DFT results

hybrid DFT (HSE06) gives the (100) surface plane of tetragonal K₂TlVSe₄ in I4̄2m (d_slab = 7.8 Å) a conduction band minimum below the vacuum level of 3.64 eV.

hybrid DFT (HSE06) gives the (100) surface plane of orthorhombic strontium stannate in Pnma (top layer O, then SrSnO, from the bulk band edges) a conduction band minimum below the vacuum level of 4.05 eV.

HSE03 predicts that the (112̄0) surface plane of rhombohedral MgCd₂Zn₂Se₅ in R3m (d_slab = 8.3 Å) has a conduction band minimum below the vacuum level of 3.81 eV.

hybrid DFT (HSE06) predicts that the (001) surface plane of arsenopyrite-type RuSbS (top layer Sb, then S, from the bulk band edges) has a conduction band minimum below the vacuum level of 3.57 eV.

DFT-PBEsol predicts that the (100) surface plane of orthorhombic Ba₂HgSbBi in Cmc2₁ (d_slab = 9.8 Å) has a conduction band minimum below the vacuum level of 2.92 eV.

DFT (r2SCAN) predicts that the (213̄0) surface plane of hexagonal ZnO (zinc oxide) in P6₃mc (top layer ZnO (out of Zn₃O₃), then Zn₂O₂ (out of Zn₃O₃) and Zn₂O₂, from the bulk band edges) has a conduction band minimum below the vacuum level of 4.94 eV. In the lab, ZnO (phase not stated) shows a surface electron affinity of 4.1 eV (from conduction band level).

DFT (r2SCAN) predicts that the (001) surface of ZrO2 in P42/nmc (ending in O over Zr, from the bulk band edges) has a conduction band minimum below the vacuum level of 3.55 eV. Experimentally, ZrO2 (phase not stated) has a surface electron affinity of 2.5 eV.

hybrid DFT (HSE06) predicts that the (001) surface plane of triclinic SnSO₄ (stannous sulfate) in P1̄ (top layer half a plane of O, then S, from the bulk band edges) has a conduction band minimum below the vacuum level of 2.54 eV.

r²SCAN+U gives the (110) surface of ZnMnSi2O6 in C2/c (ending in O over Mn, from the bulk band edges) a conduction band minimum below the vacuum level of 3.48 eV.

r²SCAN+rVV10 predicts that the (100) surface plane of monoclinic Zn₂Sn₂SbP₃ in C2 (top layer half a plane of SbP, then Sn, from the bulk band edges) has a conduction band minimum below the vacuum level of 4.35 eV.

hybrid DFT (HSE06) predicts that the (101̄0) surface plane of trigonal Cu₂GaAlO₄ in P3̄m1 (top layer CuO₂, then GaAl, from the bulk band edges) has a conduction band minimum below the vacuum level of 3.10 eV.

DFT (r2SCAN) predicts that the (01-18) surface of CuPt-ordered GaAlAs2 in R3m (ending in GaAlAs2 over GaAlAs2, from the bulk band edges) has a conduction band minimum below the vacuum level of 3.98 eV.

DFT (LDA) predicts that a sheet of AlPSe3 in R3 (1 layer) (remark: doubtful) has a conduction band minimum below the vacuum level of 4.23 eV.

r²SCAN+rVV10 predicts that the (101̄2) surface plane of trigonal SrMg₂Sb₂ in P3̄m1 (top layer Sb, then Mg, from the bulk band edges) has a conduction band minimum below the vacuum level of 3.24 eV.

DFT (r2SCAN) gives the (110) surface plane of cubic ordered GaAs₀.₇₅P₀.₂₅ in P4̄3m (top layer Ga₂AsP, then Ga₂As₂, from the bulk band edges) a conduction band minimum below the vacuum level of 3.92 eV.

hybrid DFT (HSE06) gives the (101) surface plane of orthorhombic BaMg₂O₃ in Immm (top layer half a plane of Ba, then O, from the bulk band edges) a conduction band minimum below the vacuum level of -0.81 eV.